{"compound": "Co2Ni8Zn", "space_group": "C2/m", "method": "DFT (r2SCAN)", "modulus of the zinc nuclear quadrupole coupling e²Qq/h [MHz]": 0.385, "highest ν_NQR(Zn) [MHz]": 0.110}
{"compound": "CrY₂O₆", "space_group": "C2/c", "system": "CB electrons", "method": "r²SCAN with spin–orbit coupling", "remark": "The electrons are so heavy that they may hop rather than move in bands, which the calculation assumes", "maximum power factor per unit relaxation time (PF/τ) at 300 K [×10¹⁰ W/(m K² s)]": 7.4, "maximum power factor per unit relaxation time (PF/τ) at 600 K [×10¹⁰ W/(m K² s)]": 13, "maximum power factor per unit relaxation time (PF/τ) at 900 K [×10¹⁰ W/(m K² s)]": 14}
{"compound": "Cu6TeSe2", "space_group": "C2/c", "method": "DFT (r2SCAN)", "V_zz at the Te nucleus [×10²¹ V/m²]": -18.7, "electric field gradient asymmetry η at the tellurium nucleus": 0.70, "V_zz at the Se nucleus [×10²¹ V/m²]": -13.2, "electric field gradient asymmetry η at the selenium nucleus": 0.42}
{"compound": "AlCuIr₂", "space_group": "P4mm", "method": "HISS", "DOS near E_F (about ±0.2 eV) [states/eV per atom]": 0.462, "Fermi velocity averaged over the Fermi surface [10⁵ m/s]": 4.930}
{"compound": "scandium tantalate (ScTaO₄)", "space_group": "Pnc2", "system": "(010)-oriented surface, terminated by O over O and ScTa, from the bulk band edges", "method": "hybrid DFT (HSE06)", "surface ionisation energy [eV]": 8.95}
{"compound": "Hg₂CuSrF₈", "space_group": "P-1", "method": "hybrid DFT (HSE06)", "highest Cu on-site moment magnitude within atom-centered spheres [μB]": 0.81}
{"compound": "ZrLiGe", "space_group": "P4/nmm", "method": "G₀W₀@r²SCAN", "τ_e at 2 eV (G₀W₀) [fs]": 5.4, "G0W0 electron inelastic mean free path at 2 eV [nm]": 3.1, "G0W0 electron inelastic mean free path at 5 eV [nm]": 0.7, "inelastic lifetime τ of 2 eV holes in the G0W0 approximation [fs]": 5.0, "hole IMFP at 2 eV (G0W0) [nm]": 1.83}
{"compound": "Co2Sn3S3", "space_group": "R-3", "method": "DFT (r2SCAN)", "E_f [eV per atom]": -0.40}
{"compound": "C₂₀H₁₂N₂O₈", "space_group": "P-1", "method": "r²SCAN+rVV10", "V_zz at the N nucleus [×10²¹ V/m²]": -2.12, "electric field gradient asymmetry η at the nitrogen nucleus": 0.96, "modulus of the nitrogen nuclear quadrupole coupling e²Qq/h [MHz]": 1.05, "highest ν_NQR(N) [MHz]": 1.04}
{"compound": "BaScBi", "space_group": "I4/mmm", "method": "r²SCAN+rVV10", "CIELAB lightness": 68, "color coordinate a*": -1, "b* coordinate in CIELAB colour space": 1, "C*": 1}
{"compound": "Ta₄C", "space_group": "I4₁/amd", "system": "keeping the V₄C lattice", "method": "DFT (r2SCAN)", "average nearest-neighbor distance [Å]": 2.018, "average distance from the Ta site to its first coordination shell [Å]": 2.018}
{"compound": "BaCuScTe2Se", "space_group": "Cmcm", "system": "Mg on Sc's site", "method": "hybrid DFT (HSE06)", "acceptor level (0/−1) above E_v [eV]": 0.01, "acceptor level (0/−1) below E_c [eV]": 1.00}
{"compound": "CuBaTe₂", "space_group": "P4/nmm", "method": "r²SCAN+rVV10", "V/N [A^3/atom]": 30.4}
{"compound": "Sn₂Au₉La", "space_group": "R-3m", "method": "DFT (r2SCAN)", "450 nm reflectance [%]": 55, "550 nm reflectance [%]": 58, "633 nm reflectance [%]": 58, "650 nm reflectance [%]": 59}
{"compound": "lithium hexafluorohafnate (Li₂HfF₆)", "space_group": "P-31m", "system": "O_F defect", "method": "r²SCAN with HSE06 band edges", "double donor level (+2/+1) below E_c [eV]": 8.85, "donor level (+1/0) above E_v [eV]": 2.29, "donor level (+1/0) below E_c [eV]": 7.62, "acceptor level (0/−1) above E_v [eV]": 4.44, "acceptor level (0/−1) below E_c [eV]": 5.46}
{"compound": "VTa", "space_group": "Cmcm", "method": "DFT (r2SCAN)", "CIELAB lightness": 84, "color coordinate a*": -2, "b* coordinate in CIELAB colour space": 1, "C*": 2}